Computed values

r²SCAN+rVV10 run on NpAgBr6 (C2/m) finished: hole mass within layers = 1.5 m_e, hole density of states mass = 2.4 m_e, effective density of valence states at 300 K = 9.2e+19 per cm³, distance to the next valence band of its spin = 0.10 eV, distance to the valence top of the other spin = 0.01 eV